Calculated properties

Within PBEsol, TcBa<sub>2</sub>Se<sub>4</sub> [I4/mmm] is found to have a volume of the unit cell of 378.0 Å³ and a number of formula units Z of 2.

ZnCu<sub>2</sub>Sr<sub>2</sub>O<sub>2</sub>Se<sub>2</sub> [I4/mmm] was studied in r2SCAN, where its cell volume (Z = 2) equals 302.5 Å³.

Within MACE-MPA-0 (machine-learned potential), FeSeS [Pmn2<sub>1</sub>] is found to have a volume of the unit cell of 88.82 Å³, a number of formula units Z of 2 and a volume per atom of 14.80 Å³.

Within r2SCAN+rVV10, CsPH [P1] is found to have a cell volume V (Z = 2) of 187.7 Å³.

Within PBE, NiMnP [P-62m] is found to have a unit-cell volume of 102.8 Å³, a number of atoms in the cell of 9 and a volume per atom of 11.42 Å³.

Within PBE, ordered Hf<sub>0.25</sub>Zr<sub>0.5</sub>Ti<sub>0.25</sub>S<sub>2</sub> [P-4m2] is found to have a unit cell volume of 242.0 Å³ and a number of atoms in the cell of 12.

Within PBEsol, AuBaGe [P6<sub>3</sub>/mmc] is found to have a volume of the unit cell (Z = 2) of 163.4 Å³.

Zn<sub>2</sub>AgZr [Cmcm] was studied in PET-OMAD-S (machine-learned potential), where its cell volume (16 atoms) equals 264.1 Å³.

Ga3Al5O12 [C2/m] was studied in HSE06, where its unit cell volume (80 atoms) equals 766.4 Å³.

YInSc<sub>2</sub>N<sub>4</sub> [P2/m] was studied in PBE, where its unit cell volume equals 101.5 Å³ and its number of formula units Z equals 1.

Within SevenNet-l3i5 (machine-learned potential), Zn<sub>3</sub>AgSbO<sub>6</sub> [R-3c] is found to have a unit-cell volume (hexagonal axes, Z = 6) of 855.1 Å³ and a volume per atom of 12.96 Å³.

Na2ZnSiSe4 [I-4] was studied in PET-MAD-S 1.6 (machine-learned potential), where its unit cell volume equals 407.7 Å³ and its number of atoms in the cell equals 16.

PtPdSe<sub>2</sub>S<sub>2</sub> [P-1] was studied in MACE-MPA-0 (machine-learned potential) (remark: doubtful: it relaxed to a cell whose proportions differ from the given one's by over 8%), where its unit cell volume (Z = 2) equals 295.9 Å³.

SnGeO<sub>4</sub> [P2/c] was studied in PBEsol, where its volume of the conventional unit cell equals 126.3 Å³ and its number of formula units Z equals 2.

PtRhFeTi [I-4m2] was studied in r2SCAN, where its conventional cell volume (Z = 2) equals 113.4 Å³.

Within r2SCAN, Ba2Au2Sn3 [Cmcm] is found to have a volume of the unit cell of 830.5 Å³, a number of atoms in the cell of 28 and a volume per atom of 29.66 Å³.

ordered Mg<sub>0.5</sub>Cd<sub>0.5</sub>Se [P3m1] was studied in r2SCAN, where its conventional cell volume equals 110.3 Å³, its number of atoms in the cell equals 4 and its volume per atom equals 27.58 Å³.

Within r2SCAN+rVV10, NbTaN<sub>2</sub> [P-3m1] is found to have a unit cell volume of 43.12 Å³ and a number of formula units Z of 1.

Within revPBE, Rh<sub>3</sub>Ce [Pm-3m] is found to have a cell volume V of 67.92 Å³ and a number of atoms in the cell of 4.

Zr2WO7 [P-1] was studied in PBE, where its conventional cell volume equals 257.4 Å³ and its number of formula units Z equals 2.

MgMn6Sn6 [P6/mmm] was studied in r2SCAN, where its cell volume V equals 248.0 Å³, its number of atoms in the cell equals 13 and its volume per atom equals 19.08 Å³.

Within PET-OMat-S (machine-learned potential), EuSrSi<sub>4</sub> [I-4m2] is found to have a unit cell volume of 262.8 Å³ and a number of formula units Z of 2.

CdHgBeTe<sub>3</sub> [Imm2] was studied in MACE-MPA-0 (machine-learned potential), where its unit cell volume (12 atoms) equals 379.5 Å³ and its volume per atom equals 31.63 Å³.

Ti<sub>2</sub>ON<sub>2</sub> [P1] was studied in r2SCANh, where its unit cell volume (40 atoms) equals 416.0 Å³.

Within SevenNet-0 (machine-learned potential), CuUAs<sub>2</sub> [P4/nmm] is found to have a cell volume V (8 atoms) of 148.3 Å³.

Cs3HTe2 [P21/c] was studied in r2SCAN+rVV10, where its unit cell volume (Z = 4) equals 1032 Å³ and its volume per atom equals 42.99 Å³.

Fe<sub>2</sub>MoGe [Ama2] was studied in PBEsol, where its conventional cell volume (Z = 4) equals 203.7 Å³.

Tb<sub>2</sub>C<sub>3</sub>N<sub>6</sub> [R-3c] was studied in r2SCAN, where its unit cell volume (hexagonal axes, 66 atoms) equals 1089 Å³.

ordered In<sub>0.25</sub>Ga<sub>0.5</sub>Al<sub>0.25</sub>Sb [Cm] was studied in PBE, where its cell volume V (16 atoms) equals 505.7 Å³ and its volume per atom equals 31.61 Å³.

CaRbSb [P4/nmm] was studied in r2SCAN+rVV10, where its conventional cell volume equals 241.7 Å³ and its number of atoms in the cell equals 6.

Within GFN1-xTB (tight binding), ordered In<sub>0.25</sub>Al<sub>0.75</sub>P<sub>0.5</sub>As<sub>0.5</sub> [P3m1] is found to have a volume of the unit cell of 181.3 Å³ and a number of atoms in the cell of 8.

Within PET-MAD-S 1.6 (machine-learned potential), Ta<sub>5</sub>Zr<sub>2</sub>TiSi<sub>4</sub> [Cmm2] is found to have a volume of the unit cell (Z = 2) of 400.1 Å³ and a volume per atom of 16.67 Å³.